With r2SCAN+rVV10, we obtain for Tb4Bi3 (I-43d) an absolute local spin moment on Tb with SOC included and 4f moments omitted of 0.31 Bohr magnetons and a total spin moment without the 4f contribution (with SOC) of 2.61 μB per formula unit.